First-principles data

With WC, we obtain for tetragonal InAl3P4 in P-4m2 a cell volume of 172.8 Å³ and a number of formula units Z of 1.

Calculations on tetragonal ScRu2P2 in I4/mmm with rSCAN yield a cell volume of 147.1 Å³, a number of atoms in the cell of 10 and a volume per atom of 14.71 Å³.

Calculations on rhombohedral CaMgS2 in R-3m with PBE yield a cell volume (hexagonal axes) of 246.0 Å³ and a number of atoms in the cell of 12.

With r2SCAN, we obtain for monoclinic Mn2Pd8Bi in C2/m a cell volume of 346.3 Å³ and a number of formula units Z of 2.